First-principles data

According to r2SCAN with HSE06 band edges, a La-on-Zn antisite defect (La$_{\mathrm{Zn}}$) in LaZnSbO (space group P4/nmm) (at the chemical potential limit most favorable to the defect) has an energy of formation for net charge +1 with the electron chemical potential at the VBM of 2.58 eV, an energy of formation for net charge 0 with the electron chemical potential at the VBM of 3.16 eV and an energy of formation for net charge -1 with the electron chemical potential at the VBM of 3.90 eV.
According to r2SCAN with HSE06 band edges, a C-on-N substitution (C$_{\mathrm{N}}$) in zinc-blende InN (chemical potential limit: equilibrium with host decomposition phases) (remark: further charges may be stable) has an energy of formation for net charge 0 with the electron chemical potential at the VBM of 3.01 eV and an energy of formation for net charge -1 with the electron chemical potential at the VBM of 3.91 eV.
At the r2SCAN with HSE06 band edges level, a La vacancy (V$_{\mathrm{La}}$) in LaAs$_2$P$_3$ (space group P2$_1$/m) (at the chemical potential limit most favorable to the defect) shows an energy of formation for net charge 0 with the electron chemical potential at the VBM of 1.70 eV, an energy of formation for net charge -1 with the electron chemical potential at the VBM of 1.72 eV and an energy of formation for net charge -2 with the electron chemical potential at the VBM of 1.80 eV.
At the r2SCAN with HSE06 band edges level, F at an interstitial site (F$_{\mathrm{i}}$) in diamond cubic Si (at the chemical potential limit most favorable to the defect) shows an energy of formation for net charge +1 with the electron chemical potential at the VBM of 1.63 eV and an energy of formation for net charge -1 with the electron chemical potential at the VBM of 3.38 eV.
According to r2SCAN with HSE06 band edges, a F-on-O substitution (F$_{\mathrm{O}}$) in perovskite LaRhO$_3$ (position 8d, fractional coordinates 0.2, 0.55, 0.7, growth limit with the lowest E$_{form}$ for this defect) (remark: further charges may be stable) has an energy of formation for net charge +1 with the electron chemical potential at the VBM of 0.15 eV and an energy of formation for net charge 0 with the electron chemical potential at the VBM of 1.73 eV.
According to r2SCAN with HSE06 band edges, an Al-on-B substitution (Al$_{\mathrm{B}}$) in yttrium tungsten boride YWB$_4$ (space group Pbam) (lattice site 4h, frac. coords 0.21 0.81 0.5, in the growth limit where the defect forms most readily) has an energy of formation for net charge +2 with the electron chemical potential at the VBM of 3.06 eV, an energy of formation for net charge +1 with the electron chemical potential at the VBM of 2.56 eV and an energy of formation for net charge 0 with the electron chemical potential at the VBM of 2.30 eV.
According to r2SCAN+rVV10 with HSE06 band edges, H at an interstitial site (H$_{\mathrm{i}}$) in CdMoTeO$_6$ (space group P$\bar{4}$2$_1$m) (at the chemical potential limit most favorable to the defect) has an energy of formation for net charge +1 with the electron chemical potential at the VBM of -2.06 eV, an energy of formation for net charge 0 with the electron chemical potential at the VBM of 1.00 eV and an energy of formation for net charge -1 with the electron chemical potential at the VBM of 5.32 eV.
At the r2SCAN with HSE06 band edges level, a Mo-on-Sn substitution (Mo$_{\mathrm{Sn}}$) in rutile SnO$_2$ (at the chemical potential limit most favorable to the defect) (remark: further charges may be stable) shows an energy of formation for net charge +2 with the electron chemical potential at the VBM of -3.78 eV and an energy of formation for net charge +1 with the electron chemical potential at the VBM of -2.35 eV.
According to r2SCAN with HSE06 band edges, Sn vacancy in Ba6SnNb4O18 (space group R-3m) (in the growth that favours it most) has an energy of formation for net charge +2 with the electron chemical potential at the VBM of 3.08 eV, an energy of formation for net charge +1 with the electron chemical potential at the VBM of 3.82 eV, an energy of formation for net charge 0 with the electron chemical potential at the VBM of 5.20 eV, an energy of formation for net charge -1 with the electron chemical potential at the VBM of 6.55 eV and an energy of formation for net charge -4 with the electron chemical potential at the VBM of 10.05 eV.
According to r2SCAN with HSE06 band edges, a Ca interstitial (Ca$_{\mathrm{i}}$) in calcium vanadium oxide Ca$_2$V$_2$O$_7$ (space group C2/m) (at the chemical potential limit most favorable to the defect) has an energy of formation for net charge +2 with the electron chemical potential at the VBM of -4.55 eV and an energy of formation for net charge +1 with the electron chemical potential at the VBM of -1.01 eV.
At the r2SCAN with HSE06 band edges level, a Se interstitial (Se$_{\mathrm{i}}$) in Cu$_2$SiSe$_3$ (space group Cc) (at the chemical potential limit most favorable to the defect) (remark: further charges may be stable) shows an energy of formation for net charge 0 with the electron chemical potential at the VBM of 2.66 eV and an energy of formation for net charge -2 with the electron chemical potential at the VBM of 5.06 eV.
According to r2SCAN with HSE06 band edges, a La-on-Sr substitution (La$_{\mathrm{Sr}}$) in SrMg$_3$SiN$_4$ (space group I4$_1$/a) (at the chemical potential limit most favorable to the defect) (remark: further charges may be stable) has an energy of formation for net charge +1 with the electron chemical potential at the VBM of -2.32 eV and an energy of formation for net charge -1 with the electron chemical potential at the VBM of 4.78 eV.
According to r2SCAN+rVV10 with HSE06 band edges, a Te-on-Cd antisite defect (Te$_{\mathrm{Cd}}$) in Cd$_4$Te$_3$S (space group Pmn2$_1$) (Wyckoff site 2a, (x, y, z) = (0, 0.83, 0.46), atomic chemical potentials minimizing the defect formation energy) has an energy of formation for net charge +2 with the electron chemical potential at the VBM of 0.71 eV, an energy of formation for net charge +1 with the electron chemical potential at the VBM of 0.85 eV, an energy of formation for net charge 0 with the electron chemical potential at the VBM of 1.45 eV, an energy of formation for net charge -1 with the electron chemical potential at the VBM of 2.89 eV and an energy of formation for net charge -2 with the electron chemical potential at the VBM of 4.36 eV.
At the r2SCAN with HSE06 band edges level, a F-on-O antisite defect (F$_{\mathrm{O}}$) in K$_3$(SeO$_4$)F (space group I4/mcm) (at the chemical potential limit most favorable to the defect) shows an energy of formation for net charge +1 with the electron chemical potential at the VBM of -1.18 eV, an energy of formation for net charge 0 with the electron chemical potential at the VBM of 1.44 eV and an energy of formation for net charge -1 with the electron chemical potential at the VBM of 4.59 eV.
According to r2SCAN with HSE06 band edges, a Nb-on-Sr antisite defect (Nb$_{\mathrm{Sr}}$) in monoclinic SrNb$_2$O$_6$ (at the chemical potential limit most favorable to the defect) (remark: further charges may be stable) has an energy of formation for net charge +2 with the electron chemical potential at the VBM of -5.41 eV.
According to r2SCAN+rVV10 with HSE06 band edges, H at an interstitial site (H$_{\mathrm{i}}$) in TlRe$_3$Se$_4$Cl$_2$ (space group P$\bar{1}$) (at the chemical potential limit most favorable to the defect) has an energy of formation for net charge +1 with the electron chemical potential at the VBM of 0.79 eV, an energy of formation for net charge 0 with the electron chemical potential at the VBM of 2.74 eV and an energy of formation for net charge -1 with the electron chemical potential at the VBM of 3.45 eV.